According to DFT (r2SCAN), MgHgSi2As4 (I-4) has an average linear coefficient of thermal expansion (CTE) at 1000 K of 7.0 ×10⁻⁶ K⁻¹ and an average linear coefficient of thermal expansion (CTE) at 1300 K of 7.0 ×10⁻⁶ K⁻¹.